Simulation summary

tetragonal double perovskite Ba₂HoTaO₆ by r2SCAN → mean phonon frequency (Ba) 96 cm-1, mean phonon frequency (Ho) 152 cm-1, mean phonon frequency (Ta) 182 cm-1, mean phonon frequency (O) 373 cm-1
YCuSnSe3 in P21/m by r2SCAN → mean phonon frequency (Y) 136 cm-1, mean phonon frequency (Cu) 106 cm-1, mean phonon frequency (Sn) 81 cm-1, mean phonon frequency (Se) 134 cm-1
copper scandium aluminum oxide Cu₂ScAlO₄ in P3̄m1 by r2SCAN → mean phonon frequency (Cu) 160 cm-1, mean phonon frequency (Sc) 310 cm-1, mean phonon frequency (Al) 360 cm-1, mean phonon frequency (O) 484 cm-1
YBO₃ in R3̄c by r2SCAN → mean phonon frequency (Y) 177 cm-1, mean phonon frequency (B) 895 cm-1, mean phonon frequency (O) 480 cm-1
Sc₃BO₆ in Cmc2₁ by r2SCAN → mean phonon frequency (Sc) 285 cm-1, mean phonon frequency (B) 773 cm-1, mean phonon frequency (O) 482 cm-1
SnSb₄Te₇ in P3̄m1 by r2SCAN+rVV10 → mean phonon frequency 87 cm-1, Debye temperature of the mean phonon frequency 167 K, widest phonon gap 0 cm-1, zero point energy 16.2 meV/atom, isochoric specific heat at 298 K 0.196 J/(g K)
Sr₄LaO(BO₃)₃ in Cm by r2SCAN → mean phonon frequency (Sr) 141 cm-1, mean phonon frequency (La) 130 cm-1, mean phonon frequency (B) 889 cm-1, mean phonon frequency (O) 436 cm-1
rubidium potassium mercury arsenide RbKHg₂As₂ in P3̄m1 by r2SCAN+rVV10 → mean phonon frequency (Rb) 73 cm-1, mean phonon frequency (K) 109 cm-1, mean phonon frequency (Hg) 68 cm-1, mean phonon frequency (As) 129 cm-1
Magnéli phase V₄O₇ by r2SCAN+U → mean phonon frequency (V) 295 cm-1, mean phonon frequency (O) 437 cm-1
Ca12Be17O29 in F-43m by r2SCAN → mean phonon frequency (Ca) 236 cm-1, mean phonon frequency (Be) 683 cm-1, mean phonon frequency (O) 464 cm-1
wurtzite-stannite Cu₂CdGeS₄ by r2SCAN → mean phonon frequency (Cu) 114 cm-1, mean phonon frequency (Cd) 97 cm-1, mean phonon frequency (Ge) 204 cm-1, mean phonon frequency (S) 268 cm-1
barium lead sulfide BaPb₅S₆ in C2/m by r2SCAN+rVV10 → mean phonon frequency (Ba) 92 cm-1, mean phonon frequency (Pb) 58 cm-1, mean phonon frequency (S) 167 cm-1
cobalt chromium sulfide CoCrS₃ in P2₁/m by r2SCAN → mean phonon frequency (Co) 244 cm-1, mean phonon frequency (Cr) 221 cm-1, mean phonon frequency (S) 281 cm-1
MgMnB₂O₅ in P1̄ by r2SCAN+U → mean phonon frequency (Mg) 316 cm-1, mean phonon frequency (Mn) 193 cm-1, mean phonon frequency (B) 903 cm-1, mean phonon frequency (O) 513 cm-1
Cd₂P₃Cl in C2/c by r2SCAN → mean phonon frequency (Cd) 93 cm-1, mean phonon frequency (P) 313 cm-1, mean phonon frequency (Cl) 124 cm-1
Sr(OH)₂·H₂O in Pmc2₁ by r2SCAN+rVV10 → mean phonon frequency (Sr) 138 cm-1, mean phonon frequency (O) 355 cm-1, mean phonon frequency (H) 1635 cm-1